Computed values

r²SCAN run on Na₃CeNp₂N₆ [C2/m] finished: cohesive energy (E_coh) = 4.84 eV atom⁻¹, DOS(EF) = 0.09 per eV per atom, unrenormalised electronic heat capacity coefficient = 2.4 mJ/(mol K²), crystallographic density Dx = 7.07 g/cm^3, SOC-corrected formation energy = -1.150 eV atom⁻¹
r²SCAN run on FeCo2 [I4/mmm] finished: ΔE_hull = 147 meV/atom, cohesive energy (E_coh) = 4.71 eV atom⁻¹, DOS(EF) = 0.68 per eV per atom, unrenormalised electronic heat capacity coefficient = 4.80 mJ/(mol K²), crystallographic density Dx = 8.65 g/cm^3
r²SCAN run on Ti₁₃In₃ [Amm2] finished: ΔE_hull = 53 meV/atom, cohesive energy (E_coh) = 4.35 eV atom⁻¹, DOS(EF) = 0.75 per eV per atom, unrenormalised electronic heat capacity coefficient = 28.3 mJ/(mol K²), crystallographic density Dx = 5.50 g/cm^3
PBEsol+DMFT run on MoTa₂Se₄ [C2/m] finished: linear specific heat coefficient γ = 9.947 mJ/(mol K²)
r²SCAN run on Mg₂₃Ga₆ [Fm-3m] finished: ΔE_hull = 58 meV/atom, cohesive energy (E_coh) = 1.99 eV atom⁻¹, DOS(EF) = 0.37 per eV per atom, unrenormalised electronic heat capacity coefficient = 25.5 mJ/(mol K²), crystallographic density Dx = 2.54 g/cm^3
r²SCAN run on Ti12CuZn3 [P4/mmm] finished: ΔE_hull = 48 meV/atom, cohesive energy (E_coh) = 4.11 eV atom⁻¹, DOS(EF) = 1.05 per eV per atom, unrenormalised electronic heat capacity coefficient = 39.5 mJ/(mol K²), crystallographic density Dx = 5.41 g/cm^3
PET-MAD, harmonic, at constant volume, on a structure that the potential relaxed and DFT didn't run on Sr₂GeO₃ [P2₁/c] finished: harmonic heat capacity at 298 K by a learned potential = 127.2 J/(mol K)
r²SCAN+rVV10 run on RbCuPuTeSe₂ [P2₁/m] finished: ΔE_hull = 9 meV/atom, cohesive energy (E_coh) = 3.99 eV atom⁻¹, DOS(EF) = 0.44 per eV per atom, unrenormalised electronic heat capacity coefficient = 6.30 mJ/(mol K²), crystallographic density Dx = 6.22 g/cm^3, SOC-corrected formation energy = -1.232 eV atom⁻¹
r²SCAN run on KCuZrF₇ [Cmcm] finished: vibrational entropy S_vib at T = 50 K = 28 J/(mol K), vibrational entropy S_vib at T = 100 K = 82 J/(mol K), vibrational entropy S_vib at T = 200 K = 184 J/(mol K), vibrational entropy S_vib at T = 298 K = 263 J/(mol K), vibrational entropy S_vib at T = 600 K = 422 J/(mol K), vibrational entropy S_vib at T = 1000 K = 546 J/(mol K)
r²SCAN run on YPtAgAu [F-43m] finished: ΔE_hull = 114 meV/atom, cohesive energy (E_coh) = 4.71 eV atom⁻¹, DOS(EF) = 0.32 per eV per atom, unrenormalised electronic heat capacity coefficient = 3.04 mJ/(mol K²), crystallographic density Dx = 12.57 g/cm^3, SOC-corrected formation energy = -0.657 eV atom⁻¹
r²SCAN run on CaLaNi4 [F-43m] finished: ΔE_hull = 12 meV/atom, cohesive energy (E_coh) = 4.31 eV atom⁻¹, DOS(EF) = 0.95 per eV per atom, unrenormalised electronic heat capacity coefficient = 13.50 mJ/(mol K²), crystallographic density Dx = 7.34 g/cm^3
r²SCAN run on LiLa₂Rh₄As₃ [P-4m2] finished: ΔE_hull = 0.0 meV/atom, cohesive energy (E_coh) = 5.01 eV atom⁻¹, DOS(EF) = 0.35 per eV per atom, unrenormalised electronic heat capacity coefficient = 8.2 mJ/(mol K²), crystallographic density Dx = 8.46 g/cm^3
r²SCAN run on Co₂Ni₂Pt₅ [C2/m] finished: ΔE_hull = 39 meV/atom, cohesive energy (E_coh) = 5.34 eV atom⁻¹, DOS(EF) = 0.80 per eV per atom, unrenormalised electronic heat capacity coefficient = 16.92 mJ/(mol K²), crystallographic density Dx = 16.5 g/cm^3, SOC-corrected formation energy = -0.095 eV atom⁻¹
GGA-PBEsol run on TiRuAl2 [P-6m2] finished: frequency of the lowest Γ-point optical mode (negative values denote imaginary frequencies) = 138.4 cm-1, directionally averaged linear coefficient of thermal expansion (CTE) at room temperature = 8.491 ×10⁻⁶ K⁻¹, α⊥c(300 K) = 7.991 ×10⁻⁶ K⁻¹, CTE ∥ c at room temperature = 9.490 ×10⁻⁶ K⁻¹, average Grüneisen parameter at room temperature = 1.478, isobaric heat capacity Cp at room temperature = 92.16 J/(mol K)
r²SCAN run on NbCuGe [I4/mmm] finished: ΔE_hull = 14 meV/atom, cohesive energy (E_coh) = 5.07 eV atom⁻¹, DOS(EF) = 0.23 per eV per atom, unrenormalised electronic heat capacity coefficient = 1.59 mJ/(mol K²), crystallographic density Dx = 8.60 g/cm^3
PBEsol+DMFT run on TiCuAl₃ [I4mm] finished: linear specific heat coefficient γ = 4.415 mJ/(mol K²)
a learned potential, harmonic, on a structure that the potential relaxed and DFT didn't run on ordered BaHf₀.₈₇₅Ti₀.₁₂₅O₃ [R-3m] finished: upper-to-lower edge frequency ratio of the lowest phonon band gap (machine-learning potential, 1 if no gap) = 1.17, ZPE (MLIP) = 53.9 meV/atom, harmonic lattice entropy at 298 K from ML force field phonons = 124.0 J/(mol K)
r²SCAN run on Ag₂AuBi [P4/mmm] finished: ΔE_hull = 125 meV/atom, cohesive energy (E_coh) = 2.79 eV atom⁻¹, DOS(EF) = 0.30 per eV per atom, unrenormalised electronic heat capacity coefficient = 2.80 mJ/(mol K²), crystallographic density Dx = 12.64 g/cm^3, SOC-corrected formation energy = 0.119 eV atom⁻¹
r²SCAN+rVV10 run on Y₆BiP₄ [Cmcm] finished: ΔE_hull = 0.0 meV/atom, cohesive energy (E_coh) = 5.51 eV atom⁻¹, DOS(EF) = 0.35 per eV per atom, unrenormalised electronic heat capacity coefficient = 9.1 mJ/(mol K²), crystallographic density Dx = 5.25 g/cm^3, SOC-corrected formation energy = -1.614 eV atom⁻¹
r²SCAN+rVV10 run on CaRuB [P4/nmm] finished: ΔE_hull = 0.0 meV/atom, cohesive energy (E_coh) = 5.39 eV atom⁻¹, DOS(EF) = 0.55 per eV per atom, unrenormalised electronic heat capacity coefficient = 3.87 mJ/(mol K²), crystallographic density Dx = 4.00 g/cm^3
r²SCAN+U run on Co₅SbO₈ [C2/c] finished: vibrational entropy S_vib at T = 50 K = 11 J/(mol K), vibrational entropy S_vib at T = 100 K = 56 J/(mol K), vibrational entropy S_vib at T = 200 K = 164 J/(mol K), vibrational entropy S_vib at T = 298 K = 260 J/(mol K), vibrational entropy S_vib at T = 600 K = 472 J/(mol K), vibrational entropy S_vib at T = 1000 K = 643 J/(mol K)
PBEsol+DMFT run on ErFe2Si2 [I4/mmm], (100) surface, 3.9 Å film finished: linear specific heat coefficient γ = 61.45 mJ/(mol K²)
r²SCAN+rVV10 run on non-crystalline Sn–In–O (19.5 at.% Sn, 16.6 at.% In and 63.9 at.% O) (remark: a learned potential made the glass) finished: vibrational entropy at 300 K = 2.50 k_B per atom, E_ZPE = 65.3 meV/atom
r²SCAN run on Ba2SrTeO6 [R-3] finished: heat capacity at 50 K and constant volume = 58 J/(mol K), heat capacity at 100 K and constant volume = 111 J/(mol K), heat capacity at 200 K and constant volume = 172 J/(mol K), heat capacity at 298 K and constant volume = 203 J/(mol K), heat capacity at 600 K and constant volume = 235 J/(mol K), heat capacity at 1000 K and constant volume = 244 J/(mol K)
r²SCAN run on La3MnInS7 [P63] finished: heat capacity at 50 K and constant volume = 86 J/(mol K), heat capacity at 100 K and constant volume = 181 J/(mol K), heat capacity at 200 K and constant volume = 257 J/(mol K), heat capacity at 298 K and constant volume = 278 J/(mol K), heat capacity at 600 K and constant volume = 294 J/(mol K), heat capacity at 1000 K and constant volume = 298 J/(mol K)
r²SCAN run on La₂MgO₂Se₂ [P-4m2] finished: vibrational entropy S_vib at T = 50 K = 22.4 J/(mol K), vibrational entropy S_vib at T = 100 K = 70.7 J/(mol K), vibrational entropy S_vib at T = 200 K = 152.6 J/(mol K), vibrational entropy S_vib at T = 298 K = 212.1 J/(mol K), vibrational entropy S_vib at T = 600 K = 326.2 J/(mol K), vibrational entropy S_vib at T = 1000 K = 413.7 J/(mol K)
r²SCAN run on Sc₂BC₂ [I4/mmm] finished: ΔE_hull = 0.0 meV/atom, cohesive energy (E_coh) = 6.60 eV atom⁻¹, DOS(EF) = 0.35 per eV per atom, unrenormalised electronic heat capacity coefficient = 4.10 mJ/(mol K²), crystallographic density Dx = 3.50 g/cm^3
GGA-PBEsol run on HfSH₂ [R3m] finished: entropy S at T = 298.15 K = 56.88 J/(mol K)
r²SCAN run on Nb4GaGe [P4/mcc] finished: ΔE_hull = 59 meV/atom, cohesive energy (E_coh) = 5.79 eV atom⁻¹, DOS(EF) = 0.62 per eV per atom, unrenormalised electronic heat capacity coefficient = 8.82 mJ/(mol K²), crystallographic density Dx = 8.35 g/cm^3
r²SCAN run on CuGaF₆ [R-3] finished: vibrational entropy S_vib at T = 50 K = 7.2 J/(mol K), vibrational entropy S_vib at T = 100 K = 36.0 J/(mol K), vibrational entropy S_vib at T = 200 K = 105.6 J/(mol K), vibrational entropy S_vib at T = 298 K = 164.8 J/(mol K), vibrational entropy S_vib at T = 600 K = 288.8 J/(mol K), vibrational entropy S_vib at T = 1000 K = 387.2 J/(mol K)
r²SCAN run on SrSi₇N₁₀ [Pc] finished: heat capacity at 50 K and constant volume = 27 J/(mol K), heat capacity at 100 K and constant volume = 74 J/(mol K), heat capacity at 200 K and constant volume = 173 J/(mol K), heat capacity at 298 K and constant volume = 252 J/(mol K), heat capacity at 600 K and constant volume = 373 J/(mol K), heat capacity at 1000 K and constant volume = 418 J/(mol K)
r²SCAN+rVV10 run on non-crystalline Zn–In–O (38.1 at.% Zn, 9.5 at.% In and 52.4 at.% O) (remark: a learned potential made the glass) finished: vibrational entropy at 300 K = 2.84 k_B per atom, E_ZPE = 57.3 meV/atom